compound & symmetry & theory & net magnetic moment [μB per formula unit] \\
\hline
Zr6ZnSb2 & P-62m & r²SCAN & 0.00 \\